Calculated properties

* BaPd₃Si (Imma): r²SCAN L* 77, CIELAB a* -1, b* coordinate in CIELAB colour space -1, CIELAB chroma C* 2
* YSc3O (P21/c), (10-1) surface, ending in Sc over YSc2O: r²SCAN E_vac − EF 3.0 eV
* Cs3VO2(SO4)2 (P2/c): r²SCAN V-site Vzz 5.21 ×10²¹ V/m², EFG asymmetry (V) 0.69, magnitude of the V quadrupole coupling constant 6.55 MHz, frequency of the uppermost V NQR line 1.33 MHz
* TiAg2Al (Fm-3m), on the lattice of TiCu2Al: HISS B0 302 GPa
* PbGe₄SiN₈ (R3m): r²SCAN cell volume per atom 10 Å3/atom
* NbSe₂Br₂ (C2/m): HSE06 + spin-orbit coupling Seebeck coefficient α at 900 K without doping -526 μV/K
* Cu2CrInO4 (C2/m): r²SCAN (remark: not the ground state) heat of formation -1.5 eV/atom
* fluorite-type RaF₂, conduction-band electrons: r2SCAN + spin-orbit coupling maximum power factor divided by relaxation time at 300 K 2.8 ×10¹⁰ W/(m K² s), maximum power factor divided by relaxation time at 600 K 7.7 ×10¹⁰ W/(m K² s), maximum power factor divided by relaxation time at 900 K 14 ×10¹⁰ W/(m K² s)
* LuNpO₄ (P4/mmm): r2SCAN+U heat of formation -3.6 eV/atom
* V3Mn (Cmcm): r²SCAN unscreened free-electron (Drude) plasma energy 5.62 eV, smallest principal Drude plasma energy ħω_p 5.40 eV, energy of the lowest plasmon mode 10.38 eV, fraction of incident sunlight absorbed by an opaque specimen 38 %, daylight transmittance of a 10 nm film 19 %, hyperbolic bandwidth 0.00 eV
* Sc₂Pt₃Ge₂ (Pbam): r²SCAN modulus of rigidity (G) 80.5 GPa, Young's modulus E 208 GPa, Poisson ratio (ν) 0.29, density ρ 11.6 g/cm3, bulk modulus B 165 GPa, elastic anisotropy index Aᵁ 0.10
* Ag₃Mg₂P₅O₁₆ (P2/c): r²SCAN electron m* at 6° relative to [101̄] 0.56 m0, electron mass 21° off the a-axis 0.58 m0, me* along b 0.62 m0